First-principles data

TiTaWMo (space group #35) was studied in SG4, where its conventional cell volume (8 atoms) equals 128.4 Å³ and its volume per atom equals 16.06 Å³.